* monoclinic CsAcMgTe<sub>3</sub> (P2<sub>1</sub>/m, no. 11): r²SCAN+rVV10 size of the Mg NMR quadrupolar coupling C<sub>Q</sub> 3.58 MHz, highest-frequency Mg NQR line 1.01 MHz, Ac-site V<sub>zz</sub> 10.5 ×10²¹ V/m², Ac quadrupolar asymmetry parameter η<sub>Q</sub> 0.22
* rhombohedral BaPdGaSn (R3m, no. 160): r²SCAN size of the Pd NMR quadrupolar coupling C<sub>Q</sub> 90.1 MHz, highest-frequency Pd NQR line 27.0 MHz, Ga-site V<sub>zz</sub> 6.30 ×10²¹ V/m², Ga quadrupolar asymmetry parameter η<sub>Q</sub> 0.00, size of the Ga NMR quadrupolar coupling C<sub>Q</sub> 26.1 MHz, highest-frequency Ga NQR line 13.0 MHz
* hexagonal BaPtSb (P6<sub>3</sub>/mmc, no. 194): r²SCAN+rVV10 size of the Sb NMR quadrupolar coupling C<sub>Q</sub> 212 MHz, highest-frequency Sb NQR line 63.7 MHz
* monoclinic Mg<sub>2</sub>Ir<sub>2</sub>Ge (C2/c, no. 15): r²SCAN size of the Ge NMR quadrupolar coupling C<sub>Q</sub> 76.8 MHz, highest-frequency Ge NQR line 12.6 MHz
* Hf2ZrCoCu2Al3 (Amm2): r²SCAN size of the Zr NMR quadrupolar coupling C<sub>Q</sub> 22.5 MHz, highest-frequency Zr NQR line 6.52 MHz, Co-site V<sub>zz</sub> -2.70 ×10²¹ V/m², Co quadrupolar asymmetry parameter η<sub>Q</sub> 0.09, size of the Co NMR quadrupolar coupling C<sub>Q</sub> 27.4 MHz, highest-frequency Co NQR line 5.87 MHz
* orthorhombic HfTiSb (Pnma, no. 62): r²SCAN size of the Ti NMR quadrupolar coupling C<sub>Q</sub> 13.6 MHz, highest-frequency Ti NQR line 2.84 MHz, Sb-site V<sub>zz</sub> 6.60 ×10²¹ V/m², Sb quadrupolar asymmetry parameter η<sub>Q</sub> 0.18, size of the Sb NMR quadrupolar coupling C<sub>Q</sub> 86.7 MHz, highest-frequency Sb NQR line 25.8 MHz
* orthorhombic BaRh<sub>5</sub>As<sub>2</sub> (Immm, no. 71): r²SCAN size of the As NMR quadrupolar coupling C<sub>Q</sub> 73.0 MHz, highest-frequency As NQR line 36.8 MHz
* CsBiSnTe3 (P21/m): r²SCAN+rVV10 size of the Bi NMR quadrupolar coupling C<sub>Q</sub> 27.6 MHz, highest-frequency Bi NQR line 4.58 MHz, Sn-site V<sub>zz</sub> -11.1 ×10²¹ V/m², Sn quadrupolar asymmetry parameter η<sub>Q</sub> 0.16
* tetragonal KNaEuTaO<sub>5</sub> (P4/nmm, no. 129): r²SCAN size of the Na NMR quadrupolar coupling C<sub>Q</sub> 1.92 MHz, highest-frequency Na NQR line 0.961 MHz, Ta-site V<sub>zz</sub> 24.0 ×10²¹ V/m², Ta quadrupolar asymmetry parameter η<sub>Q</sub> 0.00, size of the Ta NMR quadrupolar coupling C<sub>Q</sub> 1839 MHz, highest-frequency Ta NQR line 394 MHz
* hexagonal La<sub>3</sub>NiGa<sub>5</sub> (P-62m, no. 189): r²SCAN size of the Ni NMR quadrupolar coupling C<sub>Q</sub> 10.8 MHz, highest-frequency Ni NQR line 5.39 MHz
* NaLa(NH2)4 (Cc): r²SCAN size of the La NMR quadrupolar coupling C<sub>Q</sub> 15.8 MHz, highest-frequency La NQR line 3.24 MHz
* monoclinic ordered Sr<sub>0.5</sub>Ca<sub>0.5</sub>CO<sub>3</sub> (C2/c, no. 15): r²SCAN size of the Ca NMR quadrupolar coupling C<sub>Q</sub> 1.38 MHz, highest-frequency Ca NQR line 0.280 MHz, C-site V<sub>zz</sub> 3.07 ×10²¹ V/m², C quadrupolar asymmetry parameter η<sub>Q</sub> 0.06
* hexagonal ScZrCSe (P-6m2, no. 187): r²SCAN size of the Zr NMR quadrupolar coupling C<sub>Q</sub> 9.35 MHz, highest-frequency Zr NQR line 2.80 MHz, C-site V<sub>zz</sub> 0.41 ×10²¹ V/m², C quadrupolar asymmetry parameter η<sub>Q</sub> 0.00
* Ba2MgAu3Sb4 (P-4m2): r²SCAN+rVV10 size of the Mg NMR quadrupolar coupling C<sub>Q</sub> 2.58 MHz, highest-frequency Mg NQR line 0.773 MHz
* tetragonal LaScIr (P4/nmm, no. 129): r²SCAN size of the Sc NMR quadrupolar coupling C<sub>Q</sub> 7.98 MHz, highest-frequency Sc NQR line 1.71 MHz
* BiBr2F (Immm): r²SCAN+rVV10 size of the Br NMR quadrupolar coupling C<sub>Q</sub> 166 MHz, highest-frequency Br NQR line 83.0 MHz, F-site V<sub>zz</sub> 10.8 ×10²¹ V/m², F quadrupolar asymmetry parameter η<sub>Q</sub> 0.00
* orthorhombic Ba<sub>2</sub>Zn<sub>2</sub>In (Cmmm, no. 65): r²SCAN size of the Zn NMR quadrupolar coupling C<sub>Q</sub> 15.2 MHz, highest-frequency Zn NQR line 4.24 MHz, In-site V<sub>zz</sub> -2.05 ×10²¹ V/m², In quadrupolar asymmetry parameter η<sub>Q</sub> 0.23, size of the In NMR quadrupolar coupling C<sub>Q</sub> 38.3 MHz, highest-frequency In NQR line 6.36 MHz
* trigonal Mg<sub>10</sub>ZnIn<sub>6</sub> (P-31m, no. 162): r²SCAN size of the In NMR quadrupolar coupling C<sub>Q</sub> 150 MHz, highest-frequency In NQR line 23.2 MHz
* tetragonal Ti<sub>2</sub>RuCu (P4/mmm, no. 123): r²SCAN size of the Ru NMR quadrupolar coupling C<sub>Q</sub> 23.1 MHz, highest-frequency Ru NQR line 6.92 MHz, Cu-site V<sub>zz</sub> 1.19 ×10²¹ V/m², Cu quadrupolar asymmetry parameter η<sub>Q</sub> 0.00, size of the Cu NMR quadrupolar coupling C<sub>Q</sub> 6.34 MHz, highest-frequency Cu NQR line 3.17 MHz
* trigonal CsKMoF<sub>6</sub> (P-31c, no. 163): r²SCAN+U size of the K NMR quadrupolar coupling C<sub>Q</sub> 2.81 MHz, highest-frequency K NQR line 1.40 MHz, Mo-site V<sub>zz</sub> 19.1 ×10²¹ V/m², Mo quadrupolar asymmetry parameter η<sub>Q</sub> 0.00, size of the Mo NMR quadrupolar coupling C<sub>Q</sub> 10.2 MHz, highest-frequency Mo NQR line 3.06 MHz
* CsCdAlSb2 (Cmme): r²SCAN+rVV10 size of the Sb NMR quadrupolar coupling C<sub>Q</sub> 149 MHz, highest-frequency Sb NQR line 44.5 MHz
* hexagonal RbVCl<sub>3</sub> (P6<sub>3</sub>/mmc, no. 194): r²SCAN+U+rVV10 size of the V NMR quadrupolar coupling C<sub>Q</sub> 0.353 MHz, highest-frequency V NQR line 0.076 MHz, Cl-site V<sub>zz</sub> -5.84 ×10²¹ V/m², Cl quadrupolar asymmetry parameter η<sub>Q</sub> 0.42, size of the Cl NMR quadrupolar coupling C<sub>Q</sub> 11.5 MHz, highest-frequency Cl NQR line 5.94 MHz
* monoclinic K<sub>2</sub>Pu<sub>2</sub>HfTe<sub>6</sub> (C2/m, no. 12): r²SCAN+rVV10 size of the Hf NMR quadrupolar coupling C<sub>Q</sub> 279 MHz, highest-frequency Hf NQR line 53.6 MHz
* Cu10GaAl6 (P-31m): r²SCAN size of the Al NMR quadrupolar coupling C<sub>Q</sub> 5.71 MHz, highest-frequency Al NQR line 1.66 MHz